Computed values

At the a learned potential, on slabs that it relaxed and DFT didn't level, rhombohedral Sc3AlO6 (space group R-3, #148) shows a mean surface energy of the equilibrium shape, from slabs that a learned potential relaxed and DFT didn't of 1.70 J/m², a share of the equilibrium shape on its main form of face, from slabs that a learned potential relaxed and DFT didn't of 39 %, a flatness of the equilibrium shape, from slabs that a learned potential relaxed and DFT didn't of 1.07, an elongation of the equilibrium shape, from slabs that a learned potential relaxed and DFT didn't of 1 and a sphericity of the equilibrium shape, from slabs that a learned potential relaxed and DFT didn't of 0.925.
According to a learned potential, on slabs that it relaxed and DFT didn't, Ba2ZnTeO6 (space group C2/m) has a mean surface energy of the equilibrium shape, from slabs that a learned potential relaxed and DFT didn't of 1.10 J/m², a share of the equilibrium shape on its main form of face, from slabs that a learned potential relaxed and DFT didn't of 43 %, a flatness of the equilibrium shape, from slabs that a learned potential relaxed and DFT didn't of 1.05, an elongation of the equilibrium shape, from slabs that a learned potential relaxed and DFT didn't of 1.26 and a sphericity of the equilibrium shape, from slabs that a learned potential relaxed and DFT didn't of 0.915.